CaP3 in P-1 / r²SCAN + spin-orbit coupling (remark: The undoped crystal's own electrons and holes change the coefficient by 10 μV/K or more up to 10¹⁹ per cm³ at 300 K, up to 10²⁰ at 600 K and up to 10²⁰ at 900 K, and the second set's often at heavier doping and lower temperature too. Those values, of which some even have their sign reversed, hang on the gap, and on giving electrons and holes the same relaxation time. r2SCAN usually makes a gap too narrow. HSE06 gives these bands a gap of 0.33 eV) / undoped Seebeck coefficient (300 K) 11 μV/K / undoped Seebeck coefficient (600 K) 2 μV/K / undoped Seebeck coefficient (900 K) -6 μV/K
AuAsS in Pca2₁, No. 29 / HSE06 + spin-orbit coupling / undoped Seebeck coefficient (600 K) -79 μV/K / undoped Seebeck coefficient (900 K) -35 μV/K
AgF in P6₃/mmc, No. 194 / HSE06 + spin-orbit coupling / undoped Seebeck coefficient (900 K) -581 μV/K
Bi3CuS5 in C2/m / HSE06 + spin-orbit coupling / undoped Seebeck coefficient (third, 300 K) 169 μV/K / undoped Seebeck coefficient (third, 600 K) 43 μV/K
SbAs₃Se₆ in P2₁/m, No. 11 / r²SCAN + spin-orbit coupling (remark: The undoped crystal's own electrons and holes change the coefficient by 10 μV/K or more up to 10¹⁸ per cm³ at 600 K and up to 10¹⁹ at 900 K, and the second set's often at heavier doping and lower temperature too. Those values, of which some even have their sign reversed, hang on the gap, and on giving electrons and holes the same relaxation time. r2SCAN usually makes a gap too narrow. HSE06 gives these bands a gap of 0.91 eV) / undoped Seebeck coefficient (300 K) -479 μV/K / undoped Seebeck coefficient (600 K) -281 μV/K / undoped Seebeck coefficient (900 K) -206 μV/K
chalcopyrite ZnSnAs2 in I-42d / HSE06 + spin-orbit coupling / undoped Seebeck coefficient (600 K) -430 μV/K / undoped Seebeck coefficient (900 K) -276 μV/K
MgHgSn₂P₄ in I4̄, No. 82 / r²SCAN + spin-orbit coupling (remark: The undoped crystal's own electrons and holes change the coefficient by 10 μV/K or more up to 10¹⁸ per cm³ at 900 K, and the second set's often at heavier doping and lower temperature too. Those values hang on the gap, and on giving electrons and holes the same relaxation time. r2SCAN usually makes a gap too narrow. HSE06 gives these bands a gap of 1.33 eV) / undoped Seebeck coefficient (a, 600 K) -559 μV/K / undoped Seebeck coefficient (a, 900 K) -350 μV/K / undoped Seebeck coefficient (c, 600 K) -494 μV/K / undoped Seebeck coefficient (c, 900 K) -293 μV/K
InSiP₃ in Pnma, No. 62 / HSE06 + spin-orbit coupling / undoped Seebeck coefficient (a, 300 K) -534 μV/K / undoped Seebeck coefficient (a, 600 K) -256 μV/K / undoped Seebeck coefficient (a, 900 K) -155 μV/K / undoped Seebeck coefficient (b, 300 K) -472 μV/K / undoped Seebeck coefficient (b, 600 K) -306 μV/K / undoped Seebeck coefficient (b, 900 K) -248 μV/K
Ba₂Zn₂P₂O in C2/m, No. 12 / r²SCAN + spin-orbit coupling (remark: The undoped crystal's own electrons and holes change the coefficient by 10 μV/K or more up to 10¹⁸ per cm³ at 900 K, and the second set's often at heavier doping and lower temperature too. Those values hang on the gap, and on giving electrons and holes the same relaxation time. r2SCAN usually makes a gap too narrow. HSE06 gives these bands a gap of 1.61 eV) / undoped Seebeck coefficient (best conducting, 600 K) -511 μV/K / undoped Seebeck coefficient (best conducting, 900 K) -297 μV/K / undoped Seebeck coefficient (second, 600 K) -450 μV/K / undoped Seebeck coefficient (second, 900 K) -420 μV/K / undoped Seebeck coefficient (third, 600 K) -373 μV/K / undoped Seebeck coefficient (third, 900 K) -317 μV/K
Ca₂GaGeP in P2₁/m, No. 11 / HSE06 + spin-orbit coupling / undoped Seebeck coefficient (300 K) 198 μV/K / undoped Seebeck coefficient (600 K) 107 μV/K / undoped Seebeck coefficient (900 K) 79 μV/K
antiperovskite Sc₃AlC in Pm3̄m, No. 221 / r²SCAN + spin-orbit coupling (remark: The undoped crystal's own electrons and holes change the coefficient by 10 μV/K or more up to 10²⁰ per cm³ at 300 K, up to 10²¹ at 600 K and up to 10²¹ at 900 K, and the second set's often at heavier doping and lower temperature too. Those values, of which some even have their sign reversed, hang on the overlap, and on giving electrons and holes the same relaxation time. r2SCAN can close a real gap. HSE06 gives these bands no gap) / undoped Seebeck coefficient (300 K) -33 μV/K / undoped Seebeck coefficient (600 K) -31 μV/K / undoped Seebeck coefficient (900 K) -22 μV/K
ordered CdTe₀.₂Se₀.₈ in P3m1, No. 156 / HSE06 + spin-orbit coupling / undoped Seebeck coefficient (a, 300 K) -304 μV/K / undoped Seebeck coefficient (a, 600 K) -195 μV/K / undoped Seebeck coefficient (a, 900 K) -158 μV/K
ThReB₄ in Cmmm, No. 65 / r²SCAN + spin-orbit coupling (remark: The undoped crystal's own electrons and holes change the coefficient by 10 μV/K or more up to 10²¹ per cm³ at 300 K, up to 10²¹ at 600 K and up to 10²¹ at 900 K, and the second set's often at heavier doping and lower temperature too. Those values, of which some even have their sign reversed, hang on the overlap, and on giving electrons and holes the same relaxation time. r2SCAN can close a real gap. HSE06 gives these bands no gap) / undoped Seebeck coefficient (a, 300 K) -10 μV/K / undoped Seebeck coefficient (a, 600 K) -17 μV/K / undoped Seebeck coefficient (a, 900 K) -21 μV/K / undoped Seebeck coefficient (b, 300 K) 2 μV/K / undoped Seebeck coefficient (b, 600 K) 5 μV/K / undoped Seebeck coefficient (b, 900 K) 5 μV/K
Bi₂OS₂ in Cmc2₁, No. 36 / r²SCAN + spin-orbit coupling (remark: The undoped crystal's own electrons and holes change the coefficient by 10 μV/K or more up to 10¹⁸ per cm³ at 900 K, and the second set's often at heavier doping and lower temperature too. Those values hang on the gap, and on giving electrons and holes the same relaxation time. r2SCAN usually makes a gap too narrow. HSE06 gives these bands a gap of 1.29 eV) / undoped Seebeck coefficient (a, 600 K) -407 μV/K / undoped Seebeck coefficient (a, 900 K) -313 μV/K / undoped Seebeck coefficient (b, 600 K) -233 μV/K / undoped Seebeck coefficient (b, 900 K) -178 μV/K / undoped Seebeck coefficient (c, 600 K) 179 μV/K / undoped Seebeck coefficient (c, 900 K) 209 μV/K
Ba₂SrCa₃Te₆ in C2/m, No. 12 / HSE06 + spin-orbit coupling / undoped Seebeck coefficient (900 K) -280 μV/K
AgBiP₂S₆ in P1̄, No. 2 / HSE06 + spin-orbit coupling / undoped Seebeck coefficient (best conducting, 900 K) -288 μV/K / undoped Seebeck coefficient (second, 900 K) -730 μV/K / undoped Seebeck coefficient (third, 900 K) -226 μV/K